First-principles data

Cu6Ca3P5 [Pmmn]; r²SCAN; maximum ρλ over the transport axes: 54.6 ×10⁻¹⁶ Ω m²
Cu4PdLa [F-43m]; r²SCAN; number of 3d electrons per copper atom in filled states: 9.7; centre of gravity of the occupied Cu 3d states with respect to the Fermi energy: -3.15 eV
In3Se2 [Fdd2], (010) surface plane, In-terminated, with Se beneath; r2SCAN+rVV10; E_surf: 0.38 J/m²
In5SnSb3Te [P1], electrons; r2SCAN + SOC (remark: The undoped crystal's own electrons and holes change the coefficient by 10 μV/K or more up to 10¹⁸ per cm³ at 600 K and up to 10¹⁹ at 900 K, and the second set's often at heavier doping and lower temperature too. Those values hang on the gap, and on giving electrons and holes the same relaxation time. r2SCAN usually makes a gap too narrow. HSE06 gives these bands a gap of 0.12 eV); S (900 K, doping 1e+18 cm⁻³): -83 μV K⁻¹; S (900 K, doping 1e+19 cm⁻³): -129 μV K⁻¹
Cu3Pd5 [P4/mmm], +0.75% shear, axes [100] and [001]; r²SCAN; mean nearest-neighbor separation: 2.608 Å; shortest center-to-vertex distance in the Pd coordination polyhedron: 2.607 Å; d_max from Pd to its first coordination shell: 2.804 Å
RbLi2IBr2 [P21/m]; HSE; computed minimum direct band gap: 5.36 eV; computed band gap with SOC: 5.15 eV; computed SOC-corrected minimum direct gap: 5.15 eV
W2TiKSi6N12 [P-62m]; r²SCAN; magnetic moment per atom: 0.00 μB per atom
zinc-blende AlP [F-43m], +2% strain along the [110] axis, no transverse cell relaxation; HSE; computed smallest direct gap: 3.921 eV [experimental value: unstrained AlP (zincblende, F-43m): smallest direct gap 3.62 eV (298 K)]
scheelite-type HfGeO4, substitutional Nb on the Hf site; r2SCAN with HSE06 band edges; photoluminescence linewidth at 300 K for recombination of a valence-band hole with the defect in charge state 0: 0.63 eV
largely disordered Y3Ru/amorphous ZrO2 interface, interfacial oxygen 2 nm⁻²; r²SCAN (remark: a learned potential made the glass; this method failed its lab check); Φ_m,eff: 3.661 eV
U3O8 [Cmmm], initial structure: C222; GGA-PBEsol; ΔH_f: -3.14 eV atom⁻¹ [experimental value: U3O8 (Amm2): formation enthalpy -3536 kJ/mol (298 K, combustion calorimetry)]
MgZn3O4 [Pmn21]; r²SCAN; ν of the strongest IR band: 410 cm^-1; integrated molar absorption coefficient of the strongest IR band: 1168 km/mol; sum of infrared (IR) band intensities: 3988 km/mol; maximum polar-mode LO frequency ω_LO: 630 cm^-1
Cd4SSe2Te [R3m]; GGA-PBEsol; lowest optical phonon frequency at Γ (imaginary shown as negative): 23.89 cm^-1
PtSSe, Sb substituting for Se (site 2 of 3) in a sheet, 1 in 9; HSE (remark: doubtful: it includes the strain energy of another functional's geometry); ΔE_sub: 1.19 eV
CrMnGeO6 [P4_2nm]; r2SCAN+U; Mn c-axis RMS displacement at 298 K: 0.046 Å; Mn RMS displacement ⊥ c at 298 K: 0.050 Å; Cr c-axis RMS displacement at 298 K: 0.046 Å; Cr RMS displacement ⊥ c at 298 K: 0.053 Å; Ge c-axis RMS displacement at 298 K: 0.048 Å; Ge RMS displacement ⊥ c at 298 K: 0.054 Å
substitutional C impurity (Ge or Si site) at the Si0.75Ge0.25-on-Si(110) interface, 1.19 x 10^14 cm^-2; r²SCAN (remark: the alloy is an ordered stand-in); energy of segregation from the silicon interior to the interface: -0.07 eV; interfacial segregation energy relative to bulk Si0.75Ge0.25: -0.05 eV; site energy inside Si0.75Ge0.25 with respect to that inside Si: -0.01 eV; change in the band offsets of Si0.75Ge0.25 relative to Si: -0.01 eV